We ran PBEsol on KTiO₂ [No. 166] (wavelength: 633, thickness: 10) and found that its CIE 1976 colour parameter b* is -5, its chroma √(a*² + b*²) is 27, its planar-surface αs is 62 %, its visible light transmittance of a film 10 nm thick is 92 %, its width of the photon-energy interval showing hyperbolic behaviour is 1.48 eV and its polarization contrast in reflectance at 633 nm is 24 points.